Calculated properties

Mg2SeS (P-4m2), temperature: 300, mass of: Mg, mass: 45.0 by Boltzmann equation in PET-MAD, on a structure that the potential relaxed and DFT didn't, with Mg's mass set to 45 → share of the lattice thermal conductivity that is tunnelling between modes at 300 K by the Boltzmann equation in a learned potential, with one element's mass changed 0.36 %, share of the heat-carrying phonons' scattering that is by four-phonon collisions at 300 K by the Boltzmann equation in a learned potential, with one element's mass changed 9.8 %, free path beyond which half of the heat is carried at 300 K by the Boltzmann equation in a learned potential, with one element's mass changed 72.5 nm, lattice thermal conductivity along a at 300 K by the Boltzmann equation in a learned potential, with one element's mass changed 18.50 W/(m K), lattice thermal conductivity along b at 300 K by the Boltzmann equation in a learned potential, with one element's mass changed 18.50 W/(m K), lattice thermal conductivity along c at 300 K by the Boltzmann equation in a learned potential, with one element's mass changed 15.16 W/(m K)
Ti<sub>2</sub>Rh<sub>6</sub>B(111) surface (Fm-3m), TiRh<sub>3</sub>-terminated, with B beneath by r2SCAN meta-GGA → work function 5.2 eV